DFT results

chromium cobalt hydride (CrCoH) (Pmma, orthorhombic) was studied in r2SCAN, where its unit cell volume equals 49.80 Å³ and its number of atoms in the cell equals 6. Within PBE, lanthanum nickel silicide (La3Ni3Si7) (Amm2, orthorhombic) is found to have a unit cell volume (26 atoms) of 457.9 Å³.